## orthorhombic LaCrO3(100) on perovskite NdScO3(100)
r²SCAN+rVV10 results
separation work: 3.31 J/m^2
shortest distance across the interface: 1.99 angstrom
interface dipole potential: 0.139 eV

## γ-FeO(OH) (Cmc21)
r²SCAN+U+rVV10 results
bulk/shear modulus ratio: 1.96
longitudinal wave velocity: 6.50 km s⁻¹
transverse sound velocity: 3.58 km s⁻¹
Debye-averaged speed of sound: 3.99 km s⁻¹
Debye temperature (Θ_D): 567 K
glass limit of κ_lat: 1.7 W m-1 K-1

## MnH3C7O3 (#2)
r²SCAN+rVV10 results
mean atoms-in-molecules (AIM) basin volume for Mn: 9.2 Å3
mean atoms-in-molecules (AIM) basin volume for H: 6.0 Å3
mean atoms-in-molecules (AIM) basin volume for C: 10.3 Å3
mean atoms-in-molecules (AIM) basin volume for O: 19.3 Å3

## Li5NbO5 (C2/m)
r2SCAN meta-GGA results
shear modulus: 72 GPa
Young's modulus (Y): 176 GPa

## Ni2Tl2O5 (#123)
HSE06 hybrid DFT results
theoretical band gap: 0.0 eV

## lead(II) zirconate (#99)
HSE06 hybrid DFT results
ε_∞: 5.21
refractive index n: 2.28
optical anisotropy Δn: 0.056
reflectance R (hν < E_g): 0.153
high-frequency polarizability α_∞: 10.2 Å³ per formula unit
measured: PbZrO3 (Pbam): electronic permittivity 4.8, refractive index 2.18 (at 589 nm, middle principal value)

## HgCd5Se4Te2 (#156)
PET-OMat-S (machine-learned potential) results
mean atomic volume: 32 A^3/atom

## Ta2V3C2N3 (P3m1)
HSE06 hybrid DFT results
average DOS within approximately ±0.2 eV of the Fermi level: 0.388 states/eV per atom